DFT results

Formula, Space group, Case, Theory, Result
orthorhombic PuKCs2O5, Immm, -, DFT (r2SCAN), energy above hull 9 meV/atom; cohesive energy 4.41 eV/atom; density 5.58 g/cm³; formation energy with spin-orbit coupling -2.295 eV/atom
tetragonal Pt3IrZr2Si4, P-4m2, "neutral Ir-on-Zr antisite defect, calculated in a cell of 40 atoms", DFT-PBEsol, density of states within about 0.4 eV of the Fermi level 0.325 states/eV per atom